Computed values

Task: estimate the r2SCAN+rVV10 result for CaGa₂S₄ in Cccm.
Answer: conventional cell volume (Z = 4) 608.7 Å³ and volume per atom 21.74 Å³

Task: estimate the r2SCAN result for Ti2Os2Ir2ZnSi in R-3m.
Answer: unit cell volume (hexagonal axes) 331.0 Å³ and number of atoms in the cell 24

Q: What does HSE06+D3(BJ) give for PoAsBr in P3m1?
A: The volume of the unit cell is 82.30 Å³, the number of atoms in the cell is 3 and the volume per atom is 27.43 Å³.

Q: What does PET-OMAD-S (machine-learned potential) give for Al₃Cd₂MgSc₂ in Immm?
A: The unit cell volume (16 atoms) is 303.3 Å³.

Task: estimate the r2SCAN result for GeSi3 in Cm.
Answer: unit cell volume 344.6 Å³, number of formula units Z 4 and volume per atom 21.54 Å³

Q: What does HSE06 give for BeGa₂O₄ in R-3?
A: The volume of the conventional unit cell (hexagonal axes, Z = 18) is 1404 Å³.

Q: What does PBEsol give for SrCaTi2O6 in P4/mmm?
A: The conventional cell volume (10 atoms) is 116.2 Å³ and the volume per atom is 11.62 Å³.

Q: What does PW91 give for N₂NbZr in P-6m2?
A: The cell volume (4 atoms) is 45.84 Å³.

Q: What does CHGNet 0.3.0+D3(BJ) (machine-learned potential) give for alpha-cristobalite SiO2 in P41212?
A: The volume of the unit cell (12 atoms) is 164.4 Å³.

Q: What does r2SCAN give for Al₃AsBi₂ in P3m1?
A: The volume of the conventional unit cell (Z = 1) is 173.1 Å³ and the volume per atom is 28.86 Å³.

Task: estimate the r2SCAN+U+rVV10 result for C₂₀H₂₈CoNa₂O₂₆ in P-1.
Answer: unit-cell volume 708.4 Å³ and number of formula units Z 1

Q: What does MACE-MPA-0 (machine-learned potential) give for Al₃Ir in Pmm2?
A: The unit cell volume (4 atoms) is 57.29 Å³ and the volume per atom is 14.32 Å³.